monoclinic AgGa3Al2 (space group #12) / r2SCAN / hyperbolic bandwidth: 0.00 eV / average interband dielectric loss factor ε″ over the 800–2500 nm band: 115
orthorhombic Mg3Au3Zn2 (space group #71) / r2SCAN / hyperbolic bandwidth: 0.00 eV / average interband dielectric loss factor ε″ over the 800–2500 nm band: 43
tetragonal TiPd4Al5 (space group #123) / r2SCAN / hyperbolic bandwidth: 0.00 eV / average interband dielectric loss factor ε″ over the 800–2500 nm band: 37
SmPdZn (space group P-62m) / r2SCAN / hyperbolic bandwidth: 0.00 eV / average interband dielectric loss factor ε″ over the 800–2500 nm band: 43
tetragonal Ba2PdPt3Sb4 (space group #115) / r2SCAN / hyperbolic bandwidth: 0.00 eV / average interband dielectric loss factor ε″ over the 800–2500 nm band: 25
rhombohedral LaRh12B6 (space group #166) / r2SCAN / hyperbolic bandwidth: 0.00 eV / average interband dielectric loss factor ε″ over the 800–2500 nm band: 45
Ta2Nb3Ru (space group Cmmm) / r2SCAN / hyperbolic bandwidth: 0.00 eV / average interband dielectric loss factor ε″ over the 800–2500 nm band: 46
monoclinic MgRhAl11 (space group #12) / r2SCAN / hyperbolic bandwidth: 0.00 eV / average interband dielectric loss factor ε″ over the 800–2500 nm band: 92
orthorhombic La2CuAg2 (space group #38) / r2SCAN / hyperbolic bandwidth: 0.00 eV / average interband dielectric loss factor ε″ over the 800–2500 nm band: 46
orthorhombic CsTl2Br4 (space group #63) / r²SCAN+rVV10 / hyperbolic bandwidth: 0.31 eV / average interband dielectric loss factor ε″ over the 800–2500 nm band: 3.0
monoclinic MgGaSn4 (space group #14) / r2SCAN / hyperbolic bandwidth: 0.00 eV / average interband dielectric loss factor ε″ over the 800–2500 nm band: 95
tetragonal Ag2AuSiSe4 (space group #121) / r²SCAN+rVV10 / hyperbolic bandwidth: 0.00 eV / average interband dielectric loss factor ε″ over the 800–2500 nm band: 7.3
Nb3Mo7 (space group C2/m) / r2SCAN / hyperbolic bandwidth: 0.00 eV / average interband dielectric loss factor ε″ over the 800–2500 nm band: 32
LaPdGa2 (space group R-3m) / r2SCAN / hyperbolic bandwidth: 0.00 eV / average interband dielectric loss factor ε″ over the 800–2500 nm band: 37
tetragonal CuIn5 (space group #140) / r2SCAN / hyperbolic bandwidth: 0.00 eV / average interband dielectric loss factor ε″ over the 800–2500 nm band: 96
Tm2Pd2In (space group P4/mbm) / r2SCAN / hyperbolic bandwidth: 0.00 eV / average interband dielectric loss factor ε″ over the 800–2500 nm band: 43